Crystal, Space group, Theory, Result
ScInO3, "Pmn2_1, No. 31", MACE-MPA-0+D3(BJ) (machine-learned potential), unit cell volume (Z = 4) 225.4 Å³
Zn3Sn2O7, "Cmc2_1, No. 36", r²SCAN, unit cell volume 531.4 Å³; number of atoms in the cell 48; volume per atom 11.07 Å³
Al3GaO6, "R3, No. 146", MACE-MPA-0 (machine-learned potential), unit cell volume (hexagonal axes) 270.9 Å³; number of formula units Z 3
Ti6C2N, P42/mnm, r²SCAN, unit cell volume (Z = 2) 230.9 Å³
Hf2TiTe6, P-3m1, HSE06+D3(BJ), unit cell volume 241.0 Å³; number of atoms in the cell 9
ZrTaC2, "P4/mmm, No. 123", MACE-MPA-0 (machine-learned potential), unit cell volume (4 atoms) 48.20 Å³
HfTa3Ge2, "Fmm2, No. 42", r²SCAN, unit cell volume 413.9 Å³; number of formula units Z 4
TiZnGa, P63/mmc, MACE-MPA-0 (machine-learned potential), unit cell volume (Z = 2) 90.56 Å³
Rb2NaLiTe2, "P-4m2, No. 115", r²SCAN, unit cell volume (6 atoms) 211.6 Å³
In7P6Sb, "R3m, No. 160", HSE, "unit cell volume (hexagonal axes, Z = 3) 1130 Å³"
LiZrSb, "P4/nmm, No. 129", r²SCAN, unit cell volume 121.7 Å³; number of atoms in the cell 6
Li2InAlSe4, "I-4, No. 82", GGA-PBEsol, unit cell volume 389.0 Å³; number of atoms in the cell 16
LiInSi2O6, C2/c, HSE, unit cell volume (40 atoms) 452.8 Å³
Mn2TiWO6, "P2_1/c, No. 14", r2SCAN+U, unit cell volume (Z = 2) 215.8 Å³
Th2HfPt3Sn3, "Imm2, No. 44", r²SCAN, unit cell volume (18 atoms) 442.1 Å³
TlPu3O9, P-1, r2SCAN+U, unit cell volume (26 atoms) 444.9 Å³
Gd3Te4, "I-43d, No. 220", r²SCAN, unit cell volume 835.2 Å³; number of formula units Z 4
Ta2NbMo3, C2/m, r²SCAN, unit cell volume 200.9 Å³; number of formula units Z 2; volume per atom 16.74 Å³
TiTe, "I4_1md, No. 109", sX-LDA, unit cell volume (Z = 4) 158.8 Å³
Cu2ZnSnS4, "Ama2, No. 40", GGA-PBEsol, unit cell volume (32 atoms) 625.5 Å³
CaNi4Sn12, "Im-3, No. 204", r²SCAN, unit cell volume (Z = 2) 773.8 Å³
Sr4Cu, "I4/m, No. 87", r²SCAN, unit cell volume 432.9 Å³; number of atoms in the cell 10
Mo2SSeTe2, "R3m, No. 160", rVV10, unit cell volume (hexagonal axes) 411.5 Å³; number of atoms in the cell 18
NiCu2Al, F-43m, SevenNet-0 (machine-learned potential), unit cell volume (Z = 4) 191.8 Å³
ZrTiTe6, "Pm, No. 6", rVV10, unit cell volume 236.0 Å³; number of formula units Z 1; volume per atom 29.49 Å³
ZrVPb, "I4/mmm, No. 139", HSE, unit cell volume (Z = 4) 240.4 Å³
SnSi2C3, "P6_3mc, No. 186", GGA-PBEsol, unit cell volume 145.5 Å³; number of atoms in the cell 12; volume per atom 12.12 Å³
Ba2SrCaTi4O12, "I4/mmm, No. 139", GGA-PBE, unit cell volume (40 atoms) 502.0 Å³
La2AgCuSi2, "P-6m2, No. 187", DFT-LDA, unit cell volume 127.4 Å³; number of formula units Z 1
LaYTi2O5S2, P4/nmm, r²SCAN, unit cell volume (Z = 2) 341.7 Å³
Rh4GeSb3, "Pm, No. 6", r²SCAN, unit cell volume 142.1 Å³; number of atoms in the cell 8
stannite Cu2MnSnS4, I-42m, GGA-PBEsol, unit cell volume (16 atoms) 315.2 Å³